PBEsol gives BaSrAuP (space group F-43m) a bulk modulus B of 47 GPa.
r2SCAN gives LaCuOS (space group P4/nmm) a bulk modulus B of 91 GPa.
r2SCAN predicts that NaBa<sub>2</sub>Cu<sub>3</sub>O<sub>6</sub> (space group Fmmm) has a bulk modulus B of 81 GPa.
r²SCAN+rVV10 gives CaPbO<sub>3</sub> (space group R3c) a bulk modulus B of 125 GPa.
r2SCAN predicts that Ti<sub>6</sub>CuP<sub>2</sub> (space group P-62m) has a bulk modulus B of 155 GPa.
r2SCAN predicts that B<sub>4</sub>TeO<sub>8</sub> (space group C2/c) has a bulk modulus B of 138 GPa.
r2SCAN predicts that SrB<sub>2</sub>O<sub>4</sub> (space group Pbcn) has a bulk modulus B of 76 GPa.
r2SCAN predicts that PaAl<sub>3</sub> (space group Pm-3m) has a bulk modulus B of 99 GPa.